DFT results

When Hg2Co2O2(SO4)2·H2O [Pbcm, no. 57] is calculated with r²SCAN+U, the energy above hull is 0.0 meV/atom, the density is 5.63 g/cm³ and the formation energy with spin-orbit coupling is -1.293 eV/atom.
When As2S5 [C2/c, no. 15] is calculated with r²SCAN+rVV10, the energy above hull is 67 meV/atom, the cohesive energy is 3.13 eV/atom and the density is 2.92 g/cm³.
We ran r²SCAN+rVV10 on Ba2Ag2TeSe2 [C2/m, no. 12] and found that its energy above hull is 108 meV/atom, its cohesive energy is 3.97 eV/atom, its density is 5.81 g/cm³ and its formation energy with spin-orbit coupling is -1.293 eV/atom.
When Ba12Au6Sb [Im-3, no. 204] is calculated with r2SCAN, the energy above hull is 49 meV/atom, the cohesive energy is 3.15 eV/atom, the density is 6.32 g/cm³ and the formation energy with spin-orbit coupling is -0.653 eV/atom.
When C12H6CdF2N2O4 [C2/c, no. 15] is calculated with r²SCAN+rVV10, the energy above hull is 282 meV/atom, the cohesive energy is 5.30 eV/atom and the density is 2.35 g/cm³.
We ran r²SCAN+rVV10 on K2LiNp3S8 [P1, no. 1] and found that its energy above hull is 106 meV/atom, its cohesive energy is 4.68 eV/atom, its density is 4.17 g/cm³ and its formation energy with spin-orbit coupling is -1.628 eV/atom.
We ran r²SCAN+U on Ba2PmMoO6 [C2/m, no. 12] (remark: 4f levels left out) and found that its energy above hull is 0.0 meV/atom, its density is 6.55 g/cm³ and its net moment without 4f moments is 0.00 μB per formula unit.
When Cs2ReBrCl5 [I4mm, no. 107] is calculated with r²SCAN+rVV10, the energy above hull is 2 meV/atom, the cohesive energy is 3.60 eV/atom, the density is 4.36 g/cm³ and the formation energy with spin-orbit coupling is -1.634 eV/atom.
We ran r²SCAN+U on CaMn4O8 [C2/m, no. 12] and found that its energy above hull is 38 meV/atom and its density is 3.80 g/cm³.
When CeAmZr2O7 [Imma] is calculated with r²SCAN+U (remark: One compound that might be among its lowest competing phases, Ce5Am11O24 (structure by analogy, space group P1, with 40 atoms in its primitive cell), went uncalculated, so the energy above the hull may be too low), the energy above hull is 0.0 meV/atom.
When SrNi(CO3)2 [R-3, no. 148] is calculated with r²SCAN+U, the energy above hull is 27 meV/atom and the density is 3.89 g/cm³.
When Cs3WF6 [P4/mnc] is calculated with r²SCAN+U, the energy above hull is 11 meV/atom and the density is 5.17 g/cm³.
We ran r²SCAN+rVV10 on C11H12N4 [P-1, no. 2] and found that its energy above hull is 234 meV/atom, its cohesive energy is 4.87 eV/atom and its density is 1.35 g/cm³.
We ran r2SCAN on Ca2Rh3O8 [C2/m, no. 12] and found that its energy above hull is 17 meV/atom, its cohesive energy is 5.00 eV/atom and its density is 5.22 g/cm³.
We ran r²SCAN+rVV10 on RbCuAuBr6 [P1, no. 1] and found that its energy above hull is 71 meV/atom, its cohesive energy is 2.60 eV/atom, its density is 4.84 g/cm³ and its formation energy with spin-orbit coupling is -0.639 eV/atom.
We ran r2SCAN on Na2HoIO6 [P21/c, no. 14] (remark: 4f levels left out) and found that its energy above hull is 0.0 meV/atom, its density is 5.77 g/cm³ and its formation energy with spin-orbit coupling is -1.850 eV/atom.
We ran r²SCAN+rVV10 on Zn3AsI3 [Pm] and found that its energy above hull is 0.0 meV/atom, its cohesive energy is 2.30 eV/atom, its density is 5.09 g/cm³ and its formation energy with spin-orbit coupling is -0.505 eV/atom.
We ran r2SCAN on Li2CaH4 [I41/amd, no. 141] and found that its energy above hull is 55 meV/atom, its cohesive energy is 2.58 eV/atom and its density is 1.31 g/cm³.
When TaRhSe4 [Pmn21, no. 31] is calculated with r²SCAN+rVV10, the energy above hull is 0.0 meV/atom, the cohesive energy is 4.95 eV/atom, the density is 7.59 g/cm³ and the formation energy with spin-orbit coupling is -0.786 eV/atom.
We ran r²SCAN+rVV10 on GaSe [C2/m, no. 12] and found that its energy above hull is 17 meV/atom, its cohesive energy is 3.53 eV/atom and its density is 5.00 g/cm³. In experiments on GaSe (hexagonal), the density is 5.03 g/cm³ (300 K).
We ran r²SCAN+U on Ca3Mo2O7 [Cc, no. 9] and found that its energy above hull is 10 meV/atom and its density is 4.62 g/cm³.
When CeCdI6 [P-31m, no. 162] is calculated with r²SCAN+rVV10, the energy above hull is 62 meV/atom, the cohesive energy is 2.84 eV/atom, the density is 5.09 g/cm³ and the formation energy with spin-orbit coupling is -1.033 eV/atom.
We ran r2SCAN on CsMgRhF6 [Imma] and found that its energy above hull is 0.0 meV/atom, its cohesive energy is 4.29 eV/atom and its density is 4.46 g/cm³.
When Cu2ZrTe2Se [C2/m, no. 12] is calculated with r2SCAN, the energy above hull is 0.0 meV/atom, the cohesive energy is 4.14 eV/atom, the density is 6.32 g/cm³ and the formation energy with spin-orbit coupling is -0.710 eV/atom.
We ran r²SCAN+rVV10 on RbKUS4 [Cmcm] and found that its energy above hull is 55 meV/atom, its cohesive energy is 4.33 eV/atom, its density is 3.84 g/cm³ and its formation energy with spin-orbit coupling is -1.487 eV/atom.
When KTbIn2Cl6 [R3, no. 146] is calculated with r²SCAN+rVV10 (remark: 4f levels left out), the energy above hull is 57 meV/atom and the density is 3.46 g/cm³.
We ran r2SCAN on KSr2RuO5 [Immm, no. 71] and found that its energy above hull is 0.0 meV/atom, its cohesive energy is 4.96 eV/atom and its density is 4.84 g/cm³.
We ran r2SCAN on Sr4MgRe2O12 [R-3m, no. 166] and found that its energy above hull is 0.0 meV/atom, its cohesive energy is 5.72 eV/atom, its density is 6.58 g/cm³ and its formation energy with spin-orbit coupling is -2.653 eV/atom.
When SrMgZnF6 [P-31c] is calculated with r2SCAN, the energy above hull is 17 meV/atom, the cohesive energy is 4.68 eV/atom and the density is 3.87 g/cm³.
We ran r²SCAN+U on Na3Ag3NiF8 [R-3m, no. 166] and found that its energy above hull is 19 meV/atom and its density is 4.79 g/cm³.
When OsO4 [C2/c, no. 15] is calculated with r²SCAN+rVV10, the energy above hull is 0.0 meV/atom, the cohesive energy is 5.02 eV/atom, the density is 5.71 g/cm³ and the formation energy with spin-orbit coupling is -1.019 eV/atom. In experiments on it, the density is 4.91 g/cm³ (monoclinic) and the formation enthalpy is -394.1 kJ/mol (yellow, 298 K).
When ordered GeTe0.5Se0.5 [R-3m, no. 166] is calculated with r2SCAN, the energy above hull is 97 meV/atom, the cohesive energy is 3.19 eV/atom, the density is 5.99 g/cm³ and the formation energy with spin-orbit coupling is -0.049 eV/atom.